First-principles data

| Crystal | Symmetry | expt. | Theory | Remark | Result |
|---|---|---|---|---|---|
| ReN2H | P3m1 | - | r2SCAN+rVV10 | - | calculated density 10.09 g/cm³; energy above the lowest-energy combination of other phases -87 meV per atom; atomization energy per atom 5.25 eV/atom |
| melt-quenched amorphous silicon phosphorus titanium oxide (P/(Si+P+Ti) = 0.18, Ti/(Si+P+Ti) = 0.18) | - | - | r2SCAN+rVV10 | a learned potential made the glass | mass density (ρ) 2.462 g/cm³; Young modulus 62.812 GPa; avg. CN of cations 4.152; bond length averaged over all bonds 1.654 angstrom; ΔEf -2.889 eV/atom |
| melt-quenched amorphous Se-Ge-In (26 at.% Ge and 19 at.% In, balance Se) | - | - | r2SCAN+rVV10 | a learned potential made the glass | mass density (ρ) 5.125 g/cm³; Young modulus 31.006 GPa; average CN 3.280; bond length averaged over all bonds 2.605 angstrom; ΔEf -0.336 eV/atom |
| MnFe2Co | I4/mmm | - | r²SCAN | - | calculated density 7.98 g/cm³; energy above the lowest-energy combination of other phases 195 meV per atom; atomization energy per atom 4.28 eV/atom; density of states at the Fermi level 0.53 per eV per atom |
| La2Ni4GeSb3 | P-4m2 | - | r²SCAN | - | calculated density 8.13 g/cm³ |
| Mg3Sb2 | P-3m1 | density = 4.09 g/cm³ | r2SCAN+rVV10 | - | calculated density 4.05 g/cm³; energy above the lowest-energy combination of other phases 7 meV per atom; atomization energy per atom 2.69 eV/atom |
| InBi2 | P21/m | - | r2SCAN+rVV10 | - | calculated density 9.26 g/cm³ |
| ZrGa | Cmcm | - | r²SCAN | - | calculated density 6.94 g/cm³; energy above the lowest-energy combination of other phases -53 meV per atom; atomization energy per atom 4.98 eV/atom; density of states at the Fermi level 0.54 per eV per atom |